ordered Ga0.75Al0.25N (space group P-43m, cubic), Si_Al defect by r2SCAN with HSE06 band edges -> charge-state transition level (+/0) referenced to the VBM 3.59 eV, charge-state transition level (+/0) under the CBM 0.04 eV
MgV2O4 (space group C2/c, monoclinic) by r2SCAN+U -> E_hull 64 meV/atom, density ρ 4.25 g/cm³ [experiment: MgV2O4 (magnesiocoulsonite, Fd-3m): density = 4.31 g/cm³]
Ti3InO (space group Cmcm, orthorhombic) by r²SCAN -> V/N 15 Å³ per atom
RuIr2Ga3 (space group Cmmm) by r²SCAN -> shear modulus of elasticity 102 GPa, Young's modulus (Y) 269 GPa, Poisson's ratio 0.32, density ρ 14.1 g/cm³, incompressibility K 243 GPa, universal anisotropy 0.04